Simulation summary

In2HfBr2I4 (#12) / DFT (PBEsol) / volume of the unit cell (18 atoms) 639.0 Å³
γ''-NbNi3 / HISS / volume of the unit cell (Z = 2) 94.21 Å³ / volume per atom 11.78 Å³